First-principles data

* L10 VPt: PBE volume of the unit cell (Z = 1) 28.54 Å³
* Ca3V2O7 (I4/mmm): OFR2 unit cell volume 269.8 Å³, number of atoms in the cell 24